When Yb-211 (BaYb2CuO5) is calculated with r²SCAN (remark: in its own antiferromagnetic order), the magnetic moment is 0.00 μB/formula unit.

We ran revTPSS on Zr3Cu4Ge6 [I4/mmm] and found that its magnetic moment is 0.00 μB/formula unit.